Computed values

Formula	Space group	Method	Result
Pt1 Se1 Sn1	Pca21	r²SCAN	largest longitudinal piezoelectric stress constant 0.22 C/m²; largest longitudinal piezoelectric charge coefficient 1.9 pC/N; highest shear-mode piezoelectric charge coefficient 3.7 pC/N; magnitude of the hydrostatic piezoelectric strain constant 0.0 pC/N; highest longitudinal piezoelectric coefficient g 7.7 mV m/N; (k_t²)_max 0.1 %
F4 Mo1	P1	r²SCAN+U+rVV10 and HSE06	largest longitudinal piezoelectric stress constant 0.17 C/m²; magnitude of the hydrostatic piezoelectric strain constant 4.2 pC/N; (k_t²)_max 2.5 %; highest electromechanical coupling k² in the thickness-shear mode 2.0 %; max. e31,f (clamped film) 0.14 C/m²; energy harvesting figure of merit in the optimum orientation 0.65 GPa
BaNiF5	P212121	r²SCAN+U and HSE06	largest longitudinal piezoelectric stress constant 0.08 C/m²; largest longitudinal piezoelectric charge coefficient 1.4 pC/N; highest shear-mode piezoelectric charge coefficient 3.3 pC/N; magnitude of the hydrostatic piezoelectric strain constant 0.0 pC/N; highest longitudinal piezoelectric coefficient g 19.6 mV m/N; (k_t²)_max 0.1 %
Ag1 Ge1 La3 S7	P63	r²SCAN	largest longitudinal piezoelectric stress constant 0.57 C/m²; largest longitudinal piezoelectric charge coefficient 10.4 pC/N; highest shear-mode piezoelectric charge coefficient 14.0 pC/N; magnitude of the hydrostatic piezoelectric strain constant 1.5 pC/N; highest longitudinal piezoelectric coefficient g 67.2 mV m/N; (k_t²)_max 2.0 %
Cu3 F1 S3 Te1	R3m	r²SCAN	largest longitudinal piezoelectric stress constant 0.32 C/m²; largest longitudinal piezoelectric charge coefficient 8.3 pC/N; highest shear-mode piezoelectric charge coefficient 19.9 pC/N; magnitude of the hydrostatic piezoelectric strain constant 1.7 pC/N; highest longitudinal piezoelectric coefficient g 66.0 mV m/N; (k_t²)_max 0.8 %
As3 In5 S3	Pmm2	r²SCAN+rVV10 and r²SCAN	largest longitudinal piezoelectric stress constant 0.22 C/m²; largest longitudinal piezoelectric charge coefficient 7.7 pC/N; highest shear-mode piezoelectric charge coefficient 19.5 pC/N; magnitude of the hydrostatic piezoelectric strain constant 0.3 pC/N; highest longitudinal piezoelectric coefficient g 76.5 mV m/N; (k_t²)_max 0.7 %
In2Te3	I41md	r²SCAN+rVV10 and r²SCAN	largest longitudinal piezoelectric stress constant 0.11 C/m²; largest longitudinal piezoelectric charge coefficient 4.5 pC/N; highest shear-mode piezoelectric charge coefficient 10.0 pC/N; magnitude of the hydrostatic piezoelectric strain constant 1.0 pC/N; highest longitudinal piezoelectric coefficient g 62.3 mV m/N; (k_t²)_max 0.5 %
Ni4 Sb4 Ti1 Zr2	I-42m	r²SCAN	largest longitudinal piezoelectric stress constant 0.14 C/m²; largest longitudinal piezoelectric charge coefficient 1.1 pC/N; highest shear-mode piezoelectric charge coefficient 2.2 pC/N; magnitude of the hydrostatic piezoelectric strain constant 0.0 pC/N; highest longitudinal piezoelectric coefficient g 5.5 mV m/N; (k_t²)_max 0.0 %
Ga7 Te10	R32	r²SCAN+rVV10 and r²SCAN	largest longitudinal piezoelectric stress constant 0.02 C/m²; largest longitudinal piezoelectric charge coefficient 0.6 pC/N; highest shear-mode piezoelectric charge coefficient 2.5 pC/N; magnitude of the hydrostatic piezoelectric strain constant 0.0 pC/N; highest longitudinal piezoelectric coefficient g 6.2 mV m/N; (k_t²)_max 0.0 %
Ag1 Cu1 Ga2 O4	P-6m2	r²SCAN	largest longitudinal piezoelectric stress constant 0.01 C/m²; largest longitudinal piezoelectric charge coefficient 0.1 pC/N; highest shear-mode piezoelectric charge coefficient 0.1 pC/N; magnitude of the hydrostatic piezoelectric strain constant 0.0 pC/N; highest longitudinal piezoelectric coefficient g 0.6 mV m/N; (k_t²)_max 0.0 %
Ba1 P2 Si2	P42mc	r²SCAN	largest longitudinal piezoelectric stress constant 0.05 C/m²; largest longitudinal piezoelectric charge coefficient 0.5 pC/N; highest shear-mode piezoelectric charge coefficient 1.1 pC/N; magnitude of the hydrostatic piezoelectric strain constant 0.3 pC/N; highest longitudinal piezoelectric coefficient g 3.4 mV m/N; (k_t²)_max 0.0 %
Ga8SbAs7	F-43m	r²SCAN	largest longitudinal piezoelectric stress constant 0.31 C/m²; largest longitudinal piezoelectric charge coefficient 2.7 pC/N; highest shear-mode piezoelectric charge coefficient 4.7 pC/N; magnitude of the hydrostatic piezoelectric strain constant 0.0 pC/N; highest longitudinal piezoelectric coefficient g 20.9 mV m/N; (k_t²)_max 0.5 %